- double perovskite Ba₂NiMoO₆, temperature: 300, mass of: Ba, mass: 87.6: Boltzmann equation in the hybrid HSE06, with Ba's mass set to 87.6 mean width of the phonons, as a share of their frequency, at 300 K by the Boltzmann equation in HSE06, with one element's mass changed 1.43 %, share of the lattice thermal conductivity that is tunnelling between modes at 300 K by the Boltzmann equation in HSE06, with one element's mass changed 3.92 %, share of the heat-carrying phonons' scattering that is by four-phonon collisions at 300 K by the Boltzmann equation in HSE06, with one element's mass changed 9.8 %, free path beyond which half of the heat is carried at 300 K by the Boltzmann equation in HSE06, with one element's mass changed 23.2 nm